Within r2SCAN+rVV10, BaCu4S3(010)/Si(100), fit 2 is found to have a d_min (film–substrate) of 3.37 Å and an interfacial dipole of -2.72 eV. Within r2SCAN+rVV10, SiO2(101) [I-42d]/cubic GaN(110) is found to have a d_min (film–substrate) of 1.75 Å. HfC(100)/CaO(100), fit 2 was studied in r2SCAN+rVV10, where its d_min (film–substrate) equals 2.16 Å and its interfacial dipole equals 1.58 eV. Within r2SCAN+rVV10, ThNi2(0001)/V2O5(001) is found to have a d_min (film–substrate) of 1.98 Å and an interfacial dipole of -4.03 eV. NbB2(11-20)/monoclinic HfO2(10-1) was studied in r2SCAN+rVV10, where its d_min (film–substrate) equals 1.93 Å and its interfacial dipole equals 0.60 eV. Within r2SCAN+rVV10, Pm-3m MgPd(100) on P-3m1 BaMg2Bi2(10-11) is found to have a d_min (film–substrate) of 2.50 Å and an interfacial dipole of 1.35 eV. Ir4Si5(001)/YTaO4(010) was studied in r2SCAN+rVV10, where its d_min (film–substrate) equals 1.78 Å and its interfacial dipole equals 0.950 eV. Within r2SCAN+rVV10, Zr2Ni(110)/Si(100) is found to have a d_min (film–substrate) of 2.20 Å and an interfacial dipole of -0.95 eV. Within r2SCAN+rVV10, PtTe2(0001)/Dy2O3(110) is found to have a d_min (film–substrate) of 2.95 Å and an interfacial dipole of 0.62 eV. Within r2SCAN+rVV10, Pm-3m LaB6(111) on R-3c TeO3(10-11) is found to have a d_min (film–substrate) of 1.45 Å and an interfacial dipole of -3.54 eV. Within r2SCAN+rVV10, Pnma ZrPtGe(001) on F-43m CdTe(100) is found to have a d_min (film–substrate) of 2.59 Å and an interfacial dipole of -1.16 eV. Within r2SCAN+rVV10, LaNi2(110)/rhombohedral BaTiO3(11-20) is found to have a d_min (film–substrate) of 1.90 Å and an interfacial dipole of -0.97 eV. TmIn3(100)/Ge(100) was studied in r2SCAN+rVV10, where its d_min (film–substrate) equals 2.74 Å and its interfacial dipole equals -0.818 eV. LaCu2(10-11)/SmSI(0001) was studied in r2SCAN+rVV10, where its d_min (film–substrate) equals 3.22 Å and its interfacial dipole equals -0.532 eV. LuS(100)/InVO4(001) was studied in r2SCAN+rVV10, where its d_min (film–substrate) equals 2.03 Å and its interfacial dipole equals -1.71 eV. PrH2(111)/SrY2O4(001) was studied in r2SCAN+rVV10, where its d_min (film–substrate) equals 2.42 Å and its interfacial dipole equals 1.08 eV. Ag(100)/Y3Al5O12(110) was studied in r2SCAN+rVV10, where its d_min (film–substrate) equals 2.25 Å. Within r2SCAN+rVV10, HoMg(110)/Ba2ZnSb2(010) is found to have a d_min (film–substrate) of 2.95 Å and an interfacial dipole of 1.35 eV. Pd(110)/TlErS2(0001) was studied in r2SCAN+rVV10, where its d_min (film–substrate) equals 2.51 Å and its interfacial dipole equals 1.24 eV. TiTc(100)/BaH2(100) was studied in r2SCAN+rVV10, where its d_min (film–substrate) equals 1.76 Å and its interfacial dipole equals 1.34 eV. Mo5Ge3(101)/B4C(010) was studied in r2SCAN+rVV10, where its d_min (film–substrate) equals 2.06 Å and its interfacial dipole equals -0.12 eV. Within r2SCAN+rVV10, TiAl3(001)/CuGaS2(110) is found to have a d_min (film–substrate) of 2.34 Å and an interfacial dipole of -0.395 eV. Fd-3m Si(111) on I41/amd ZrSiO4(100) was studied in r2SCAN+rVV10, where its d_min (film–substrate) equals 1.79 Å. MoN(10-10)/orthorhombic SrZrO3(010) was studied in r2SCAN+rVV10, where its d_min (film–substrate) equals 2.19 Å. Cu(111)/TeO2(100) was studied in r2SCAN+rVV10, where its d_min (film–substrate) equals 2.07 Å and its interfacial dipole equals 1.00 eV. Within r2SCAN+rVV10, P63/mmc Cr2AlC(0001) on Fdd2 Sr3P4(010) is found to have a d_min (film–substrate) of 2.29 Å and an interfacial dipole of 1.58 eV. Within r2SCAN+rVV10, Ta(110)/SrGeO3(11-1) is found to have a d_min (film–substrate) of 2.01 Å and an interfacial dipole of 1.83 eV. Within r2SCAN+rVV10, Im-3m Mo(110) on I41/a NbO2(100) is found to have a d_min (film–substrate) of 2.10 Å and an interfacial dipole of 0.959 eV. Within r2SCAN+rVV10, hexagonal NbN(10-10)/tetragonal PbTiO3(100) is found to have a d_min (film–substrate) of 1.92 Å and an interfacial dipole of 1.84 eV. Within r2SCAN+rVV10, TaO2(100)/GeSb2Te4(0001) is found to have a d_min (film–substrate) of 2.73 Å. rhombohedral LaAlO3(01-12)/SrTiO3(100), fit 3 was studied in r2SCAN+rVV10, where its d_min (film–substrate) equals 1.77 Å. Within r2SCAN+rVV10, TaO2(101)/BaZnF4(110) is found to have a d_min (film–substrate) of 1.84 Å and an interfacial dipole of 0.79 eV.